DFT results

GGA-PBE run on SnGe3Si2N8 (space group Pm) finished: unit-cell volume = 176.3 Å³, number of atoms in the cell = 14
HSE12s run on TaIrNi2 (space group P4/mmm, #123) finished: unit-cell volume (Z = 1) = 51.45 Å³, volume per atom = 12.86 Å³
PET-OMat-S (machine-learned potential) run on RuCuAl3 (space group I4mm) finished: unit-cell volume (10 atoms) = 138.5 Å³
SevenNet-0 (machine-learned potential) run on In3BN4 (space group P3m1) finished: unit-cell volume (Z = 1) = 109.7 Å³
SevenNet-l3i5 (machine-learned potential) run on ordered Ca3Mg0.5Cd1.5Ga (space group I4mm, #107) finished: unit-cell volume = 665.2 Å³, number of atoms in the cell = 24
r²SCAN run on Ga2HfO3 (space group C2/m) finished: unit-cell volume (Z = 4) = 431.3 Å³
GGA-PBEsol run on PbZn5S5Se (space group P3m1, #156) finished: unit-cell volume (Z = 1) = 260.2 Å³
GGA-PBEsol run on lead metastannate (PbSnO3) (space group R-3c, #167) finished: unit-cell volume (hexagonal axes, Z = 6) = 404.2 Å³, volume per atom = 13.47 Å³
r²SCAN run on In2GaPSb2 (space group I-4m2, #119) finished: unit-cell volume = 357.4 Å³, number of atoms in the cell = 12
SevenNet-l3i5 (machine-learned potential) run on YInAlN3 (space group P2_1, #4) finished: unit-cell volume = 175.0 Å³, number of atoms in the cell = 12
r²SCAN run on KInSn2 (space group P2_12_12_1, #19) finished: unit-cell volume (Z = 4) = 512.6 Å³, volume per atom = 32.04 Å³
PET-OMat-S (machine-learned potential) run on caesium nickel chloride (CsNiCl3) (space group P6_3/mmc, #194) finished: unit-cell volume = 277.4 Å³, number of atoms in the cell = 10
r²SCAN run on Tb2SiO4Se (space group Pbcm, #57) finished: unit-cell volume (32 atoms) = 453.4 Å³
MS1 run on SrZrSe2 (space group P63/mmc) finished: unit-cell volume (Z = 2) = 198.4 Å³
GGA-PBEsol run on sodium cadmium orthophosphate (NaCdPO4) (space group I-4, #82) finished: unit-cell volume (14 atoms) = 216.3 Å³
r²SCAN run on Cs3SrTlSn3 (space group C2/m, #12) finished: unit-cell volume (Z = 4) = 1506 Å³
r²SCAN+rVV10 run on Na2LiAs (space group F-43m, #216) finished: unit-cell volume (Z = 4) = 305.8 Å³
r²SCAN+rVV10 run on Bi2Se2S (space group Pnma, #62) finished: unit-cell volume = 542.0 Å³, number of formula units Z = 4
rVV10 run on AuNCO (space group Cmcm) finished: unit-cell volume (16 atoms) = 252.5 Å³, volume per atom = 15.78 Å³
r²SCAN run on ordered Sn0.5Si2.5N4 (space group Pm, #6) finished: unit-cell volume (14 atoms) = 158.2 Å³
PET-OMat-S (machine-learned potential) run on Hf2TiC3 (space group I4/mmm, #139) finished: unit-cell volume (12 atoms) = 142.1 Å³
optB88-vdW run on SnGe4Pb (space group C2, #5) finished: unit-cell volume (24 atoms) = 630.2 Å³
EAM (force field) run on Co4Pd5Ni (space group P2/m, #10) finished: unit-cell volume (10 atoms) = 131.7 Å³
LDA run on TiNi4Cu (space group F-43m, #216) finished: unit-cell volume = 267.3 Å³, number of formula units Z = 4, volume per atom = 11.14 Å³